Computed values

rev-vdW-DF2 gives orthorhombic Ta$_2$RhPt in Cmmm, orthorhombic a cell volume (Z = 2) of 127.2 Å³.
LDA gives AlB3N4 in P-6m2 a cell volume (8 atoms) of 82.94 Å³.
r2SCAN gives rhombohedral Ba$_2$SrUO$_6$ in R$\bar{3}$, rhombohedral a cell volume (hexagonal axes) of 522.9 Å³ and a number of atoms in the cell of 30.
r2SCAN gives C15 MgZn$_2$ in Fd$\bar{3}$m, cubic a cell volume (24 atoms) of 385.9 Å³.
PBEsol predicts that Ba-122 (barium iron arsenide) has a cell volume (10 atoms) of 188.0 Å³.
PBEsol+SOC gives RbLi2Bi in Pmmn a cell volume of 244.3 Å³ and a number of atoms in the cell of 8.
r2SCAN+SOC predicts that rhombohedral CdHgSSe in R3m, rhombohedral has a cell volume (hexagonal axes) of 654.1 Å³, a number of formula units Z of 6 and a volume per atom of 27.25 Å³.
PBEsol gives tetragonal Cu$_4$Si in I$\bar{4}$2m, tetragonal a cell volume (Z = 2) of 129.2 Å³ and a volume per atom of 12.92 Å³.
PBEsol predicts that Sr3BaS4 in Cmmm has a cell volume (16 atoms) of 447.0 Å³.
PET-MAD-S 1.6+D3(BJ) (machine-learned potential) predicts that tetragonal KInSe$_2$ in I$\bar{4}$2d, tetragonal has a cell volume of 504.8 Å³ and a number of formula units Z of 4.
LDA predicts that cubic FeNi in Pm$\bar{3}$m, cubic has a cell volume of 21.28 Å³, a number of formula units Z of 1 and a volume per atom of 10.64 Å³.
PET-OMAD-S (machine-learned potential) gives monoclinic ordered Zr$_{0.25}$Ti$_{0.75}$Si in Pm, monoclinic a cell volume (16 atoms) of 244.2 Å³.
r2SCAN+rVV10 gives monoclinic Rb$_3$Dy$_2$YS$_6$ in C2/m, monoclinic a cell volume (24 atoms) of 645.4 Å³ and a volume per atom of 26.89 Å³.
HSE06 gives Ba2IrZn6 in P-3m1 a cell volume (Z = 1) of 211.0 Å³.
MACE-MPA-0 (machine-learned potential) predicts that RhCo5 in P-62m has a cell volume (Z = 1) of 69.39 Å³.
PBEsol predicts that orthorhombic barium dibromide in Pnma, orthorhombic has a cell volume of 392.8 Å³, a number of formula units Z of 4 and a volume per atom of 32.74 Å³.
r2SCAN gives monoclinic K$_3$HoO$_3$ in C2/m, monoclinic a cell volume (Z = 4) of 593.9 Å³.
MACE-MPA-0 (machine-learned potential) gives orthorhombic Ru$_3$Ir$_4$Co in Amm2, orthorhombic a cell volume (16 atoms) of 222.1 Å³ and a volume per atom of 13.88 Å³.
MACE-MPA-0 (machine-learned potential) predicts that orthorhombic AuPSn$_2$O$_6$ in Pmm2, orthorhombic has a cell volume (10 atoms) of 135.3 Å³ and a volume per atom of 13.53 Å³.
PBEsol predicts that baddeleyite-type titanium(IV) oxide has a cell volume of 114.7 Å³ and a number of atoms in the cell of 12.
r2SCAN+rVV10 gives Fe3Ni2N in P4132 a cell volume (Z = 4) of 242.2 Å³.
PET-MAD-S 1.6 (machine-learned potential) predicts that rhombohedral Ti$_3$V$_2$CN$_4$ in R3m, rhombohedral has a cell volume (hexagonal axes, Z = 3) of 277.9 Å³.
HISS predicts that rhombohedral Mg$_2$InNbO$_6$ in R3, rhombohedral has a cell volume (hexagonal axes) of 330.5 Å³, a number of formula units Z of 3 and a volume per atom of 11.02 Å³.
vdW-DF-cx predicts that elemental ruthenium has a cell volume (2 atoms) of 26.74 Å³.